Simulation summary

Crystal; Symmetry; Theory; Result
CsKC₂; Pnma; DFT-PBEsol; "unit cell volume 421.0 Å³; number of atoms in the cell 16; volume per atom 26.31 Å³"
InAlGa₂O₆; Cm; DFT-PBE; "unit cell volume 229.0 Å³; number of formula units Z 2; volume per atom 11.45 Å³"
CsDyCdSe3; Cmcm; revPBE+D3; unit cell volume (24 atoms) 735.8 Å³
YGe₂; Cmcm; DFT (r2SCAN); unit cell volume (Z = 4) 257.9 Å³
Li₂MnTeO₆; R3; r²SCAN+U; "unit cell volume (hexagonal axes) 310.5 Å³; number of atoms in the cell 30; volume per atom 10.35 Å³"
SrPdO₃; Cmcm; DFT (LDA); unit cell volume (Z = 4) 234.8 Å³
Hg7Se6Te; R3m; DFT (r2SCAN); unit cell volume (hexagonal axes, Z = 3) 1281 Å³
Ag3BiSe3; R3c; r²SCAN+rVV10; "unit cell volume (hexagonal axes) 1008 Å³; number of atoms in the cell 42; volume per atom 23.99 Å³"
NaYBi₆; P4/mmm; DFT (LDA); "unit cell volume (8 atoms) 228.0 Å³; volume per atom 28.50 Å³"
Ti₃Ir₂NiSi₃; P-62m; DFT (LDA); "unit cell volume 120.5 Å³; number of atoms in the cell 9"
CSe₂; Cmce; optB88-vdW; "unit cell volume (Z = 4) 344.6 Å³; volume per atom 28.72 Å³"
WSn₂; P6₄22; MACE-MPA-0 (machine-learned potential); "unit cell volume 173.8 Å³; number of formula units Z 3"
MnS; Fm-3m; DFT (LDA); unit cell volume (Z = 4) 108.6 Å³
LiTaOsSn; F-43m; DFT-PBEsol; unit cell volume (Z = 4) 249.1 Å³
PtAg₃; Pm-3m; vdW-DF2; "unit cell volume 76.87 Å³; number of formula units Z 1"
Zr7C6; R-3; DFT (r2SCAN); "unit cell volume (hexagonal axes) 551.9 Å³; number of formula units Z 3; volume per atom 14.15 Å³"
YGeTaO6; P312; SCAN+rVV10; unit cell volume (Z = 1) 108.5 Å³
ZnSe; Fm-3m; rev-vdW-DF2; "unit cell volume 154.2 Å³; number of formula units Z 4"
Sc₃AuAl₂; P4/mmm; DFT (r2SCAN); "unit cell volume (Z = 1) 116.1 Å³; volume per atom 19.34 Å³"
Y₈RuCu₂; C2/m; r²SCAN+D3(BJ)-ATM; unit cell volume (22 atoms) 559.2 Å³
NbPd₂Pt; I4/mmm; BEEF-vdW; "unit cell volume 127.6 Å³; number of formula units Z 2"
ZrS₂; P6₃mc; r²SCAN+rVV10; "unit cell volume 138.8 Å³; number of atoms in the cell 6; volume per atom 23.13 Å³"
Sr₂HfSnO₆; P4/mmm; DFT-PBEsol; "unit cell volume 136.0 Å³; number of atoms in the cell 10; volume per atom 13.60 Å³"
NbW₇; Im-3m; MACE-MPA-0 (machine-learned potential); "unit cell volume (Z = 2) 260.2 Å³; volume per atom 16.26 Å³"